Simulation summary

Formula & Symmetry & Theory & Remark & Result \\
\hline
Mo & No. 194 & PBEsol & - & unit-cell volume (2 atoms) 31.28 Å³ \\
Be$_2$TiN$_2$ & No. 164 & r2SCAN & - & conventional cell volume 38.15 Å³; number of atoms in the cell 5; volume per atom 7.630 Å³ \\
HfSnS$_2$Te$_2$ & No. 164 & r2SCAN+rVV10 & - & unit cell volume 158.8 Å³; number of formula units Z 1 \\
Pt$_4$VMnTa$_2$ & Cmmm & HSE06 & - & cell volume (Z = 2) 245.3 Å³ \\
periclase (MgO) & - & rVV10 & - & conventional cell volume 76.91 Å³; number of formula units Z 4 \\
Fr$_2$Au$_2$SeS & No. 38 & PET-MAD-S 1.6 (machine-learned potential) & doubtful: it relaxed to a cell whose proportions differ from the given one's by over 8% & unit cell volume 449.3 Å³; number of formula units Z 2 \\
RbTaWO$_6$ & No. 74 & r2SCAN & - & conventional cell volume (36 atoms) 555.8 Å³ \\
NiCu$_5$Al$_2$ & No. 166 & BLYP & - & unit cell volume (hexagonal axes, Z = 3) 311.3 Å³ \\
RhCo$_7$ & No. 225 & WC & - & unit cell volume (32 atoms) 354.8 Å³ \\
V$_6$WPt & No. 139 & r2SCAN-L & - & volume of the unit cell 220.8 Å³; number of atoms in the cell 16 \\
Hf2InC MAX phase & P63/mmc & MACE-MPA-0 (machine-learned potential) & - & conventional cell volume (8 atoms) 141.8 Å³ \\
TlTe2O6 & C2/m & r2SCAN & - & unit cell volume (Z = 8) 1060 Å³ \\